Computed values

MgSc2Te4 (magnesium scandium telluride) in Ama2, no. 40 was studied in PBEsol, where its unit cell volume equals 986.5 Å³ and its number of atoms in the cell equals 28.
tetragonal magnesium hydride was studied in PBE, where its unit cell volume (6 atoms) equals 61.13 Å³.
L12 PtCo3 was studied in MS-B86bl, where its unit cell volume equals 48.84 Å³ and its number of formula units Z equals 1.
CaGeTe2 in P4/mmm, no. 123 was studied in HSE06, where its volume of the conventional unit cell (Z = 1) equals 118.9 Å³ and its volume per atom equals 29.71 Å³.
Within PBEsol, Hg2AgF3 in P-3m1 is found to have a unit-cell volume of 89.53 Å³, a number of atoms in the cell of 6 and a volume per atom of 14.92 Å³.
Within HSE06, KRhF6 in R-3 is found to have a cell volume (hexagonal axes, 24 atoms) of 378.1 Å³.
Within r2SCAN+D3(BJ), Hg3AsSe3SI in P63mc, no. 186 is found to have a unit-cell volume (18 atoms) of 509.7 Å³.
Within PBEsol, Au2AgCoIn2 intermetallic in P-4m2, no. 115 (remark: not the ground state) is found to have a unit cell volume of 121.0 Å³ and a number of formula units Z of 1.